Simulation summary

Compound & Space group & Theory & Result \\
\hline
Ti$_3$Pt$_2$Au & P4/mmm & r2SCAN meta-GGA & density of states at the Fermi energy including spin-orbit interaction 0.69 per eV per atom \\
Y11Ir4Zn9 & Cmmm & r2SCAN meta-GGA & density of states at the Fermi energy including spin-orbit interaction 0.52 per eV per atom; spin-orbit-corrected cohesive energy E$_{coh}$ 4.03 eV per atom \\
TaNi6Zn & P4/mmm & r2SCAN meta-GGA & density of states at the Fermi energy including spin-orbit interaction 0.52 per eV per atom; spin-orbit-corrected cohesive energy E$_{coh}$ 4.82 eV per atom \\
La$_{12}$Co$_6$Au & Im$\bar{3}$ & r2SCAN meta-GGA & density of states at the Fermi energy including spin-orbit interaction 0.88 per eV per atom \\
La3Ni7Au2 & R-3m & r2SCAN meta-GGA & density of states at the Fermi energy including spin-orbit interaction 0.61 per eV per atom \\
Sr3Au4Si2 & C2/m & r2SCAN meta-GGA & density of states at the Fermi energy including spin-orbit interaction 0.43 per eV per atom \\
SrY$_6$OsBr$_{12}$ & R$\bar{3}$ & r2SCAN+rVV10 & density of states at the Fermi energy including spin-orbit interaction 0.14 per eV per atom \\
CrMnPtGa & F$\bar{4}$3m & r2SCAN meta-GGA & density of states at the Fermi energy including spin-orbit interaction 0.70 per eV per atom \\
Y3AsTe2 & Immm & r2SCAN+rVV10 & density of states at the Fermi energy including spin-orbit interaction 0.41 per eV per atom \\
MgPd2Sb & P63/mmc & r2SCAN meta-GGA & density of states at the Fermi energy including spin-orbit interaction 0.27 per eV per atom \\
Hf2Pt9Cu & P4/mmm & r2SCAN meta-GGA & density of states at the Fermi energy including spin-orbit interaction 0.67 per eV per atom; spin-orbit-corrected cohesive energy E$_{coh}$ 5.98 eV per atom \\
PuRh$_2$Si$_2$ & I4/mmm & r2SCAN meta-GGA & density of states at the Fermi energy including spin-orbit interaction 0.53 per eV per atom \\
Ca2Rh3IrSi4 & P-4m2 & r2SCAN meta-GGA & density of states at the Fermi energy including spin-orbit interaction 0.43 per eV per atom; spin-orbit-corrected cohesive energy E$_{coh}$ 5.45 eV per atom \\
Cs4Pa3Si4O17 & C2/m & r2SCAN meta-GGA & density of states at the Fermi energy including spin-orbit interaction 0.39 per eV per atom \\
Hf$_6$P$_2$N & C2/m & r2SCAN meta-GGA & density of states at the Fermi energy including spin-orbit interaction 0.43 per eV per atom; spin-orbit-corrected cohesive energy E$_{coh}$ 6.48 eV per atom \\
Rh4Ir5 & Immm & r2SCAN meta-GGA & density of states at the Fermi energy including spin-orbit interaction 0.94 per eV per atom; spin-orbit-corrected cohesive energy E$_{coh}$ 5.92 eV per atom \\